Simulation summary

When GaAlNBi (space group Pmm2) is calculated with rSCAN, the unit cell volume (Z = 1) is 77.96 Å³.
We ran HSE06 hybrid DFT on hexagonal Pd6Ge2Si (space group No. 174) and found that its unit cell volume (Z = 1) is 132.0 Å³.
When tetragonal Mo9Ge (space group No. 123) is calculated with r2SCAN meta-GGA, the conventional cell volume (Z = 1) is 154.7 Å³.
When MgV2O6 (space group C2/m) is calculated with DFT-LDA, the unit cell volume (18 atoms) is 188.4 Å³ and the volume per atom is 10.47 Å³.
We ran r2SCAN meta-GGA on RuCuAl (space group Cmcm) and found that its conventional cell volume is 156.7 Å³, its number of formula units Z is 4 and its volume per atom is 13.06 Å³.
We ran r2SCAN meta-GGA on tetragonal NbWTaSi6 (space group No. 107) and found that its unit cell volume (18 atoms) is 255.0 Å³.
We ran HSE06 hybrid DFT on cubic Cs2ThI6 (space group No. 225) and found that its unit-cell volume (36 atoms) is 1853 Å³.
When CdIn2UCl8 (space group P2/m) is calculated with r2SCAN+U, the unit cell volume (Z = 1) is 389.4 Å³ and the volume per atom is 32.45 Å³.